Gd(SeO4)Cl [C2/m], 155Gd Mössbauer spectrum; r²SCAN; δ(Gd) relative to the SmPd3 source 0.61 mm/s; Gd quadrupole interaction eQV_zz -0.73 mm/s; V_zz(Gd) -1.67 ×10²¹ V/m²; asymmetry parameter of the electric field gradient at Gd 0.73